Simulation summary

Nb2Mn (P-3m1) was studied in DFT (PBEsol), where its unit cell volume equals 90.26 Å³, its number of atoms in the cell equals 6 and its volume per atom equals 15.04 Å³.
Fe2Ni9As (P4/mmm) was studied in optPBE-vdW, where its unit cell volume equals 137.2 Å³, its number of atoms in the cell equals 12 and its volume per atom equals 11.43 Å³.
Pt5Se6Te4 (P3m1) was studied in rVV10, where its unit cell volume equals 352.0 Å³ and its number of formula units Z equals 1.
Within MACE-MPA-0+D3(BJ) (machine-learned potential), Zn5S3Se2 (R3m) is found to have a unit cell volume (hexagonal axes, 30 atoms) of 624.0 Å³ and a volume per atom of 20.80 Å³.
TiWGe2Si2 (F222) was studied in DFT (PBEsol), where its unit cell volume equals 343.9 Å³, its number of atoms in the cell equals 24 and its volume per atom equals 14.33 Å³.
InBi (P-6m2) was studied in DFT (PBEsol), where its unit cell volume (Z = 1) equals 62.76 Å³ and its volume per atom equals 31.38 Å³.
Within BEEF-vdW, Mo2AsP (Imm2) is found to have a unit cell volume of 124.3 Å³ and a number of formula units Z of 2.
Ca4TaNbN6 (C2) was studied in vdW-DF3-opt1, where its unit cell volume equals 362.2 Å³, its number of formula units Z equals 2 and its volume per atom equals 15.09 Å³.
MgCd3S4 (R3m) was studied in PET-OMAD-S (machine-learned potential), where its unit cell volume (hexagonal axes) equals 580.5 Å³, its number of formula units Z equals 3 and its volume per atom equals 24.19 Å³.
Mn7C3 (Pnma) was studied in DFT (r2SCAN), where its unit cell volume equals 409.2 Å³ and its number of atoms in the cell equals 40.
Within DFT (r2SCAN), ZrTiNb2O6N2 (P-1) is found to have a unit cell volume of 321.1 Å³ and a number of formula units Z of 2.
SnWMoSe6 (P3m1) was studied in rev-vdW-DF2, where its unit cell volume equals 200.2 Å³ and its number of formula units Z equals 1.
Rb3Hg2Cl7 (I4/mmm) was studied in DFT (r2SCAN), where its unit cell volume equals 748.3 Å³, its number of formula units Z equals 2 and its volume per atom equals 31.18 Å³.
Within DFT (PBEsol), ScHfIrCo (F-43m) is found to have a unit cell volume (Z = 4) of 255.1 Å³.
CuSnBi (P6_3mc) was studied in vdW-DF3-opt2, where its unit cell volume (6 atoms) equals 147.2 Å³.
Sb2O5 (C2/c) was studied in DFT (r2SCAN), where its unit cell volume (28 atoms) equals 324.0 Å³.
RhCu3 (P-6m2) was studied in mBEEF, where its unit cell volume equals 48.57 Å³, its number of atoms in the cell equals 4 and its volume per atom equals 12.14 Å³.
Ni4PtGe (P-6m2) was studied in DFT (r2SCAN), where its unit cell volume (6 atoms) equals 72.38 Å³ and its volume per atom equals 12.06 Å³.
LaVO4 (P21/c) was studied in HSEsol, where its unit cell volume (Z = 4) equals 323.8 Å³.
Zn24Se6S17 (I-4m2) was studied in DFT (r2SCAN), where its unit cell volume (Z = 2) equals 1944 Å³.
Zn2SeTe (R3m) was studied in CHGNet 0.3.0 (machine-learned potential), where its unit cell volume (hexagonal axes) equals 319.4 Å³ and its number of formula units Z equals 3.
Within PET-OMAD-S (machine-learned potential), ZrVN2 (R-3m) is found to have a unit cell volume (hexagonal axes, Z = 3) of 120.9 Å³.
CuGeAsTe (Pmn2_1) was studied in DFT (r2SCAN), where its unit cell volume equals 194.8 Å³ and its number of formula units Z equals 2.
Pt3Cd2Ge (R-3m) was studied in DFT (r2SCAN), where its unit cell volume (hexagonal axes, Z = 3) equals 309.1 Å³ and its volume per atom equals 17.17 Å³.
Hf5Rh2Au4Sn6 (Cm) was studied in DFT (r2SCAN), where its unit cell volume (34 atoms) equals 776.6 Å³.
Within r2SCAN+rVV10, SrHfAs2 (R-3m) is found to have a unit cell volume (hexagonal axes) of 292.0 Å³, a number of atoms in the cell of 12 and a volume per atom of 24.33 Å³.
Within hybrid DFT (HSE06), tetragonal SrSnO3 (I4/mcm) is found to have a unit cell volume of 263.6 Å³ and a number of atoms in the cell of 20.
Within HSE06+D3, HgH2PO4 (P2_1/c) is found to have a unit cell volume of 408.3 Å³ and a number of atoms in the cell of 32.
Within SevenNet-l3i5 (machine-learned potential), CoAgBi4 (P2_1/c) is found to have a unit cell volume (12 atoms) of 310.2 Å³ and a volume per atom of 25.85 Å³.
BaGa4Se7 (Pc) was studied in hybrid DFT (HSE06), where its unit cell volume (24 atoms) equals 653.8 Å³.
Ga2Se3 (I4_1md) was studied in rMS-RPBEl, where its unit cell volume (20 atoms) equals 592.5 Å³.
Nb2Be2Zn (P4/mbm) was studied in DFT (r2SCAN), where its unit cell volume (Z = 2) equals 131.7 Å³.